Crystal & Space group & Functional & Remark & Result \\
\hline
HfTi2Pt4Sb4 & Aem2 & PBEsol & doubtful: it relaxed to a cell whose proportions differ from the given one's by over 8% & volume of the conventional unit cell (Z = 4) 945.0 Å³; volume per atom 21.48 Å³ \\
Fe$_{4}$Pt$_{4}$Ni & I4/mmm, no. 139 & PBEsol & - & volume of the conventional unit cell 236.5 Å³; number of atoms in the cell 18 \\
SnPbSe$_{2}$ & P4/mmm, no. 123 & PBEsol & - & volume of the conventional unit cell (Z = 1) 109.6 Å³ \\
Gd2S3-type scandium sesquioxide & - & HSE06 & - & volume of the conventional unit cell 206.2 Å³; number of formula units Z 4 \\
CuPt-ordered GaAlAs2 & R3m & SevenNet-0 (machine-learned potential) & - & volume of the conventional unit cell (hexagonal axes) 283.7 Å³; number of formula units Z 3; volume per atom 23.64 Å³ \\
NiPt$_{6}$Zn$_{2}$ & C2/m, no. 12 & r2SCAN & - & volume of the conventional unit cell 260.1 Å³; number of formula units Z 2; volume per atom 14.45 Å³ \\
BaPd$_{2}$Al$_{3}$ & P6/mmm, no. 191 & LDA & - & volume of the conventional unit cell (Z = 1) 114.7 Å³ \\
Hf2TiAu2C2 & R-3m & r2SCAN & - & volume of the conventional unit cell (hexagonal axes, 21 atoms) 313.9 Å³ \\
In$_{4}$AlSb$_{5}$ & R3m, no. 160 & r2SCAN & - & volume of the conventional unit cell (hexagonal axes) 1021 Å³; number of formula units Z 3 \\
KRhTe$_{2}$ & P$\bar{3}$m1, no. 164 & revM06 & - & volume of the conventional unit cell 111.2 Å³; number of formula units Z 1 \\
Li$_{2}$SeO$_{4}$ (lithium selenate) & Cmcm, no. 63 & MACE-MPA-0 (machine-learned potential) & - & volume of the conventional unit cell 321.4 Å³; number of atoms in the cell 28; volume per atom 11.48 Å³ \\
InAl$_{2}$GaAs$_{2}$Bi$_{2}$ & Cm, no. 8 & SCAN+rVV10 & - & volume of the conventional unit cell 449.2 Å³; number of formula units Z 2; volume per atom 28.07 Å³ \\
PdO$_{8}$ICl & R3, no. 146 & rVV10 & - & volume of the conventional unit cell (hexagonal axes) 488.7 Å³; number of atoms in the cell 33; volume per atom 14.81 Å³ \\
hexagonal KSb4TeTi3 & P6/mmm & r2SCAN+rVV10 & - & volume of the conventional unit cell (9 atoms) 248.0 Å³; volume per atom 27.56 Å³ \\
SrMg12Zn23O36 & Cm & r2SCANh & - & volume of the conventional unit cell (144 atoms) 1715 Å³ \\
TaB$_{2}$ (tantalum diboride) & Cmmm, no. 65 & PET-OMAD-S (machine-learned potential) & - & volume of the conventional unit cell 54.20 Å³; number of formula units Z 2; volume per atom 9.034 Å³ \\
rock-salt YP & Fm-3m & LDA & - & volume of the conventional unit cell (Z = 4) 171.7 Å³ \\
NbSeS & Pm, no. 6 & rVV10 & - & volume of the conventional unit cell 129.7 Å³; number of formula units Z 2 \\
BaSnO$_{3}$ (barium metastannate) & Pnma, no. 62 & rigid-ion Morse (force field) & doubtful: it relaxed to a cell whose proportions differ from the given one's by over 8% & volume of the conventional unit cell 362.1 Å³; number of atoms in the cell 20 \\
delafossite CuScO2 & R-3m & r2SCAN+U & - & volume of the conventional unit cell (hexagonal axes) 153.0 Å³; number of formula units Z 3; volume per atom 12.75 Å³ \\
PbSnTe$_{2}$ & R$\bar{3}$m, no. 166 & LAK & - & volume of the conventional unit cell (hexagonal axes, Z = 3) 434.8 Å³; volume per atom 36.23 Å³ \\
Ca$_{3}$Ir & Pm$\bar{3}$m, no. 221 & PBE & - & volume of the conventional unit cell 104.1 Å³; number of atoms in the cell 4; volume per atom 26.02 Å³ \\
VSe$_{5}$ & Cmcm, no. 63 & r2SCAN+rVV10 & - & volume of the conventional unit cell (24 atoms) 572.6 Å³; volume per atom 23.86 Å³ \\
YMg30CoO32 & P4/mmm & r2SCAN+U & - & volume of the conventional unit cell 609.9 Å³; number of formula units Z 1; volume per atom 9.530 Å³ \\